Calculated properties

According to r²SCAN+rVV10, Si(SeO₃)₂(100) surface in P4₂/m, No. 84 has an E_surf of 0.10 J m-2.